Task: estimate the DFT-r2SCAN result for Cs2NaAl3F12 [R-3m].
Answer: elastic constant C11 131 GPa, elastic constant C12 38.7 GPa, elastic constant C13 27.3 GPa, elastic constant C33 70.7 GPa, elastic constant C44 14.7 GPa and elastic constant C14 2.7 GPa

Task: estimate the DFT-r2SCAN result for orthorhombic Sn2CaSrO6 [Pmc21, #26].
Answer: elastic constant C44 86.6 GPa, elastic constant C55 98.2 GPa and elastic constant C66 84.4 GPa

Task: estimate the r²SCAN+rVV10 result for triclinic C18H26CuN4O4 [P-1, #2].
Answer: elastic constant C44 6.2 GPa, elastic constant C55 6.4 GPa, elastic constant C66 15.1 GPa, elastic constant C14 5.2 GPa, elastic constant C15 -6.4 GPa and elastic constant C16 -8.0 GPa

Task: estimate the DFT-r2SCAN result for rhombohedral MoMg3O6 [R-3, #148].
Answer: elastic constant C15 24.7 GPa

Q: What does DFT-r2SCAN give for tetragonal Zn2TiGe [P4/mmm, #123]?
A: The elastic constant C11 is 222 GPa, the elastic constant C12 is 80.2 GPa, the elastic constant C13 is 66.3 GPa, the elastic constant C33 is 195 GPa, the elastic constant C44 is 72.8 GPa and the elastic constant C66 is 64.4 GPa.

Task: estimate the DFT-r2SCAN result for trigonal PtSrTeO6 [P312, #149].
Answer: elastic constant C11 228 GPa, elastic constant C12 118 GPa, elastic constant C13 63.2 GPa, elastic constant C33 114 GPa, elastic constant C44 44.4 GPa and elastic constant C15 -13.1 GPa

Q: What does r²SCAN+rVV10 give for triclinic C12H2AgBr2N4 [P-1, #2]?
A: The elastic constant C24 is -13.6 GPa, the elastic constant C25 is -3.6 GPa, the elastic constant C26 is 9.4 GPa, the elastic constant C34 is -15.8 GPa, the elastic constant C35 is -0.8 GPa and the elastic constant C36 is 1.0 GPa.

Task: estimate the r²SCAN+rVV10 result for monoclinic C8H24Cl2N4 [P21/c, #14].
Answer: elastic constant C44 6.6 GPa, elastic constant C55 9.8 GPa, elastic constant C66 5.8 GPa, elastic constant C15 -2.0 GPa, elastic constant C25 -3.4 GPa and elastic constant C35 -1.4 GPa

Q: What does r²SCAN+U give for monoclinic FeAgF5 [C2/c, #15]?
A: The elastic constant C11 is 127 GPa, the elastic constant C12 is -28.5 GPa, the elastic constant C13 is 35.6 GPa, the elastic constant C22 is 112 GPa, the elastic constant C23 is -36.7 GPa and the elastic constant C33 is 103 GPa.

Task: estimate the DFT-r2SCAN result for tetragonal Mg4Y5La [P4/mmm, #123].
Answer: elastic constant C11 55.4 GPa, elastic constant C12 28.0 GPa, elastic constant C13 33.9 GPa, elastic constant C33 42.6 GPa, elastic constant C44 39.1 GPa and elastic constant C66 37.4 GPa

Q: What does r²SCAN+rVV10 give for In2Sn2Se5 [C2/m]?
A: The elastic constant C11 is 42.5 GPa, the elastic constant C12 is 24.5 GPa, the elastic constant C13 is 26.5 GPa, the elastic constant C22 is 59.9 GPa, the elastic constant C23 is 21.2 GPa and the elastic constant C33 is 52.8 GPa.

Task: estimate the DFT-r2SCAN result for Mn3NiPd4 [Fmmm].
Answer: elastic constant C44 96.0 GPa, elastic constant C55 50.0 GPa and elastic constant C66 98.2 GPa

Q: What does DFT-r2SCAN give for orthorhombic GdK2F5 [Pnma, #62]?
A: The elastic constant C44 is 25.4 GPa, the elastic constant C55 is 17.0 GPa and the elastic constant C66 is 23.4 GPa.

Task: estimate the r²SCAN+U result for orthorhombic Cr2FeRbO8 [Pnma, #62].
Answer: elastic constant C11 47.1 GPa, elastic constant C12 17.9 GPa, elastic constant C13 11.8 GPa, elastic constant C22 125 GPa, elastic constant C23 29.4 GPa and elastic constant C33 53.8 GPa

Task: estimate the DFT-r2SCAN result for cubic AuLi2Ge [F-43m, #216].
Answer: elastic constant C11 88.9 GPa, elastic constant C12 63.1 GPa and elastic constant C44 65.5 GPa

Task: estimate the DFT-r2SCAN result for monoclinic Cu2Mg3Ca4 [C2/m, #12].
Answer: elastic constant C11 43.1 GPa, elastic constant C12 27.1 GPa, elastic constant C13 21.1 GPa, elastic constant C22 45.2 GPa, elastic constant C23 14.9 GPa and elastic constant C33 45.7 GPa

Q: What does DFT-r2SCAN give for BaPd3Si2 [C2/m]?
A: The elastic constant C44 is 37.0 GPa, the elastic constant C55 is 46.4 GPa, the elastic constant C66 is 52.9 GPa, the elastic constant C15 is -6.8 GPa, the elastic constant C25 is 0.8 GPa and the elastic constant C35 is 8.8 GPa.

Q: What does DFT-r2SCAN give for orthorhombic Cu4Hf3Si4 [Immm, #71]?
A: The elastic constant C11 is 284 GPa, the elastic constant C12 is 128 GPa, the elastic constant C13 is 91.4 GPa, the elastic constant C22 is 261 GPa, the elastic constant C23 is 86.0 GPa and the elastic constant C33 is 321 GPa.

Q: What does DFT-r2SCAN give for LaPt3Si [I4mm]?
A: The elastic constant C11 is 223 GPa, the elastic constant C12 is 124 GPa, the elastic constant C13 is 132 GPa, the elastic constant C33 is 244 GPa, the elastic constant C44 is 62.4 GPa and the elastic constant C66 is 59.7 GPa.

Q: What does DFT-r2SCAN give for trigonal BaSnP2O8 [P-3, #147]?
A: The elastic constant C11 is 117 GPa, the elastic constant C12 is 12.7 GPa, the elastic constant C13 is 34.5 GPa, the elastic constant C33 is 85.5 GPa, the elastic constant C44 is 40.3 GPa and the elastic constant C14 is 4.9 GPa.

Q: What does DFT-r2SCAN give for β-NaFeO2-type GaLiSe2?
A: The elastic constant C44 is 19.9 GPa, the elastic constant C55 is 15.4 GPa and the elastic constant C66 is 21.8 GPa.

Q: What does DFT-r2SCAN give for Ba3Zn2Sn4 [C2/m]?
A: The elastic constant C44 is 27.9 GPa, the elastic constant C55 is 26.7 GPa, the elastic constant C66 is 32.6 GPa, the elastic constant C15 is -4.0 GPa, the elastic constant C25 is -4.0 GPa and the elastic constant C35 is -8.8 GPa.

Task: estimate the DFT-r2SCAN result for monoclinic SnLa2F8 [C2/m, #12].
Answer: elastic constant C46 1.3 GPa

Task: estimate the DFT-r2SCAN result for monoclinic ZnPtLa2 [P21/m, #11].
Answer: elastic constant C44 19.7 GPa, elastic constant C55 6.3 GPa, elastic constant C66 26.9 GPa, elastic constant C15 1.0 GPa, elastic constant C25 -1.0 GPa and elastic constant C35 -6.4 GPa

Task: estimate the r²SCAN+rVV10 result for triclinic C12H10Br4Hg2N4 [P-1, #2].
Answer: elastic constant C44 5.5 GPa, elastic constant C55 9.7 GPa, elastic constant C66 5.1 GPa, elastic constant C14 3.6 GPa, elastic constant C15 -1.9 GPa and elastic constant C16 -1.7 GPa

Q: What does DFT-r2SCAN give for monoclinic Sn2Na [C2/m, #12]?
A: The elastic constant C11 is 65.5 GPa, the elastic constant C12 is 7.1 GPa, the elastic constant C13 is 19.5 GPa, the elastic constant C22 is 75.4 GPa, the elastic constant C23 is 13.4 GPa and the elastic constant C33 is 47.3 GPa.

Task: estimate the DFT-r2SCAN result for orthorhombic Al9Pd2La3 [Immm, #71].
Answer: elastic constant C44 62.2 GPa, elastic constant C55 71.5 GPa and elastic constant C66 57.1 GPa

Task: estimate the DFT-r2SCAN result for triclinic W4Gd2O15 [P-1, #2].
Answer: elastic constant C24 -1.7 GPa, elastic constant C25 2.1 GPa, elastic constant C26 7.0 GPa, elastic constant C34 5.8 GPa, elastic constant C35 -0.1 GPa and elastic constant C36 -4.2 GPa

Task: estimate the DFT-r2SCAN result for monoclinic Zn2Ni4Y2La [C2/m, #12].
Answer: elastic constant C46 8.9 GPa

Q: What does r²SCAN+rVV10 give for triclinic NaI·2H2O [P-1, #2]?
A: The elastic constant C24 is 0.5 GPa, the elastic constant C25 is 0.6 GPa, the elastic constant C26 is -0.2 GPa, the elastic constant C34 is 1.1 GPa, the elastic constant C35 is -0.6 GPa and the elastic constant C36 is 0.5 GPa.

Q: What does DFT-r2SCAN give for orthorhombic IrRh5 [Cmmm, #65]?
A: The elastic constant C44 is 208 GPa, the elastic constant C55 is 209 GPa and the elastic constant C66 is 209 GPa.

Task: estimate the DFT-r2SCAN result for monoclinic PaLa3Sr2N6 [C2/m, #12].
Answer: elastic constant C46 -15.8 GPa